Computed values

When tetragonal yttrium chromate(V) (space group I4_122) is calculated with HSE06, the sizes of the largest moments within atomic spheres (Cr) is 0.79 μB. When orthorhombic MnFe(PO4)2 (space group Pmc2_1) is calculated with HSE06, the sizes of the largest moments within atomic spheres (Fe) is 4.02 μB and the sizes of the largest moments within atomic spheres (Mn) is 3.28 μB. When rhombohedral Na5Ce3O8 (space group R-3m) is calculated with HSE06, the sizes of the largest moments within atomic spheres (Ce) is 0.75 μB. We ran HSE06 on triclinic RbCoSeCl6 (space group P1) and found that its sizes of the largest moments within atomic spheres (Co) is 2.59 μB, its sizes of the largest moments within atomic spheres (Se) is 0.33 μB and its sizes of the largest moments within atomic spheres (Cl) is 0.12 μB. When monoclinic Zn2(O2)F4 (space group C2/m) is calculated with HSE06, the sizes of the largest moments within atomic spheres (O) is 0.57 μB. We ran HSE06 on Rh2O3(II)-type chromia and found that its sizes of the largest moments within atomic spheres (Cr) is 2.41 μB. When Cr2O3 (corundum, R-3c) is measured, the ordered moment is 2.8 μB (for Cr, neutron diffraction). When trigonal LaCrUO6 (space group P-31c) is calculated with HSE06, the sizes of the largest moments within atomic spheres (Cr) is 2.44 μB. When orthorhombic Mn2SiO5 (space group Pnnm) is calculated with HSE06, the sizes of the largest moments within atomic spheres (Mn) is 3.31 μB. We ran HSE06 on orthorhombic Ag2GeO4 (space group Fddd) and found that its sizes of the largest moments within atomic spheres (Ag) is 0.49 μB. We ran HSE06 on triclinic RbHg2F8 (space group P-1) and found that its sizes of the largest moments within atomic spheres (Hg) is 0.18 μB and its sizes of the largest moments within atomic spheres (F) is 0.10 μB. When monoclinic Sr3Ca5Mn7TiO24 (space group Cm) is calculated with HSE06, the sizes of the largest moments within atomic spheres (Mn) is 2.56 μB. When monoclinic Hg2CrF8 (space group C2/m) is calculated with HSE06, the sizes of the largest moments within atomic spheres (Cr) is 1.64 μB. When CuCd2TeO6 (space group C2/m) is calculated with HSE06, the sizes of the largest moments within atomic spheres (Cu) is 0.75 μB. We ran HSE06 on monoclinic CsMoF4 (space group P2_1/c) and found that its sizes of the largest moments within atomic spheres (Mo) is 1.70 μB. When Ag3MoCl8 (space group C222) is calculated with HSE06, the sizes of the largest moments within atomic spheres (Mo) is 1.72 μB, the sizes of the largest moments within atomic spheres (Ag) is 0.27 μB and the sizes of the largest moments within atomic spheres (Cl) is 0.14 μB. When monoclinic Ti3OsSe8 (space group C2/m) is calculated with HSE06, the sizes of the largest moments within atomic spheres (Os) is 0.98 μB.